Task: estimate the r²SCAN+U result for ZrV3O9 [Cc].
Answer: volume of the unit cell 884.0 Å³, number of atoms in the cell 52 and volume per atom 17.00 Å³

Q: What does r²SCAN give for Zr3Ag4 [I4/mmm, no. 139]?
A: The conventional cell volume is 273.4 Å³ and the number of formula units Z is 2.

Task: estimate the r²SCAN result for Li4GaIrO6 [C2, no. 5].
Answer: unit cell volume 213.6 Å³ and number of formula units Z 2

Q: What does r²SCAN+rVV10 give for Sb3Se4 [C2/m, no. 12]?
A: The conventional cell volume is 386.8 Å³ and the number of formula units Z is 2.

Q: What does r²SCAN+rVV10 give for RbFeSBr2 [Immm, no. 71]?
A: The unit cell volume is 615.8 Å³ and the number of atoms in the cell is 20.

Task: estimate the r²SCAN result for Ti2NiPt [P4mm, no. 99].
Answer: volume of the unit cell 59.08 Å³ and number of formula units Z 1

Q: What does PBE give for KNbN2 [I-42d, no. 122]?
A: The unit cell volume is 300.0 Å³ and the number of atoms in the cell is 16.

Task: estimate the rMS-RPBEl result for RbK2YI6 [R-3, no. 148].
Answer: unit cell volume (hexagonal axes) 1688 Å³ and number of formula units Z 3

Task: estimate the PBEsol result for TaP [P63/mmc, no. 194].
Answer: cell volume 61.81 Å³ and number of formula units Z 2

Q: What does r²SCAN give for ZrTiCo4 [F-43m, no. 216]?
A: The unit cell volume is 302.8 Å³ and the number of formula units Z is 4.

Q: What does r²SCAN give for La2Au2Cd [P4/mbm, no. 127]?
A: The volume of the conventional unit cell is 266.7 Å³ and the number of formula units Z is 2.

Task: estimate the r²SCAN result for TmCoGe [Pnma, no. 62].
Answer: unit cell volume 203.8 Å³ and number of formula units Z 4

Task: estimate the r²SCAN result for W3Si4 [I4/mmm, no. 139].
Answer: cell volume V 192.4 Å³ and number of atoms in the cell 14

Q: What does r²SCAN give for Ba3HfIr2O9 [P63/mmc, no. 194]?
A: The cell volume V is 415.8 Å³ and the number of atoms in the cell is 30.

Q: What does LDA give for Hf3InN4 [Pm-3m, no. 221]?
A: The conventional cell volume is 92.83 Å³, the number of atoms in the cell is 8 and the volume per atom is 11.60 Å³.

Task: estimate the r²SCAN result for Hf2TiCN2 [P-3m1].
Answer: cell volume V (Z = 1) 67.15 Å³

Q: What does r²SCAN give for Sn4GeS3Te2 [R3m, no. 160]?
A: The volume of the conventional unit cell (hexagonal axes) is 812.7 Å³ and the number of atoms in the cell is 30.

Q: What does r²SCAN+rVV10 give for 2H-NbTe2 [P63/mmc, no. 194]?
A: The unit-cell volume (6 atoms) is 164.7 Å³.

Q: What does PBEsol give for BiAsS4 [I41/a, no. 88]?
A: The unit cell volume (Z = 4) is 536.8 Å³ and the volume per atom is 22.37 Å³.

Task: estimate the r²SCAN result for Na2PtSe2 [Cmc21].
Answer: cell volume (20 atoms) 451.6 Å³

Task: estimate the PET-MAD-S 1.6 (machine-learned potential) result for TeO2Br2 [P4/mmm, no. 123].
Answer: volume of the unit cell (5 atoms) 120.4 Å³ and volume per atom 24.07 Å³

Task: estimate the PBE+D3(BJ) result for HfPtS4 [P2/m, no. 10].
Answer: cell volume (Z = 1) 118.8 Å³

Q: What does r²SCAN give for CuAl2-type FeGe2?
A: The cell volume (Z = 4) is 172.0 Å³ and the volume per atom is 14.33 Å³.

Q: What does HSE06 give for B3O4NH2 [C2, no. 5]?
A: The unit cell volume (20 atoms) is 126.4 Å³.